Formula	Space group	System	Functional	Result
BaSrZn4	Immm	-	r2SCAN meta-GGA	shear modulus 12.9 GPa; Young's modulus E 34.4 GPa; lateral contraction ratio ν 0.34; density ρ 5.05 g/cc; modulus of hydrostatic compression 34.2 GPa; universal elastic anisotropy (AU) 0.18
Ga2MoSe6	P1	-	r²SCAN+rVV10	volume 24.8 Å^3/atom
Cd4ZnBe3S8	Pc	-	r²SCAN+rVV10	bulk modulus B0 77 GPa
SiSn	Fmmm	neutral Si vacancy, 32-atom cell, Sn-rich	SevenNet-0 (machine-learned potential)	defect formation enthalpy ΔHf 0.71 eV
LiH2C5O4	P-1	-	r²SCAN + SOC	SOC-corrected r2SCAN band gap 3.33 eV
Ti4TaIr5	P4/mmm	-	r2SCAN meta-GGA	unscreened Drude ħω_p 5.14 eV; lowest principal unscreened plasma frequency 4.64 eV; position of the lowest plasmon resonance 13.30 eV; solar energy absorption of an opaque layer 43 %; daylight transmittance of a 10 nm film 14 %; hyperbolic window width 0.00 eV
CsOsF8	P4/nmm	-	r²SCAN shifted to the HSE06 gap	E_onset (direct absorption, α = 1/μm) 2.90 eV; computed absorption onset relative to the band gap 0.00 eV; E_onset (direct absorption, α = 10/μm) 4.69 eV; coefficient of direct absorption for 589 nm light 0.00 per μm; ideal solar cell efficiency η (thickness L = 0.5 μm, direct absorption) 1.2 %
Ac4Tc6O19	I23	-	r2SCAN meta-GGA	abs(m_spin) on Tc (SOC) 0.98 μ_B
SrPd(SO4)2	R-3	-	r2SCAN meta-GGA	K/μ 1.91; longitudinal wave speed cL 5.12 km/s; speed of sound (transverse waves) 2.84 km/s; vm 3.16 km/s; characteristic Debye temperature Θ 409 K; theoretical minimum κL 1.1 W m⁻¹ K⁻¹
skutterudite Sn3Ir2Se3	-	-	r2SCAN meta-GGA	one-dimensional r.m.s. amplitude of vibration of tin atoms at 0 K 0.035 Å; one-dimensional r.m.s. amplitude of vibration of iridium atoms at 0 K 0.027 Å; one-dimensional r.m.s. amplitude of vibration of selenium atoms at 0 K 0.037 Å
MgCd3Te4	I-42m	-1.5% biaxial strain in the (110) plane	PET-OMat-S (machine-learned potential)	strain energy 2.778 meV atom⁻¹; mean biaxial stress (tension positive) -0.852 GPa
C9H20Cl2O4Ti	P-1	-	r²SCAN+rVV10 shifted to the HSE06 gap	E_onset (direct absorption, α = 1/μm) 4.19 eV; computed absorption onset relative to the band gap 0.01 eV; E_onset (direct absorption, α = 10/μm) 4.72 eV; coefficient of direct absorption for 589 nm light 0.00 per μm; ideal solar cell efficiency η (thickness L = 0.5 μm, direct absorption) 0.0 %
Ag4AuGa4	I4/mmm	-	r2SCAN meta-GGA	Vzz(Ag) -2.36 ×10²¹ V/m²; electric field gradient asymmetry η at the silver nucleus 0.89; Vzz(Ga) -0.70 ×10²¹ V/m²; electric field gradient asymmetry η at the gallium nucleus 0.07; magnitude of the Ga quadrupole coupling constant 2.91 MHz; maximum gallium nuclear quadrupole resonance (NQR) frequency 1.45 MHz
LiS	P-1	-	DFT (PBEsol)	mean high-frequency relative permittivity 6.147; long-wavelength index of refraction (isotropic average) 2.479
CoNi2Cu2	P-3m1	-	r2SCAN meta-GGA	net magnetization 0.64 μB/atom
Zr2NbIr	P4/mmm	-	r2SCAN meta-GGA	E_f -0.45 eV/atom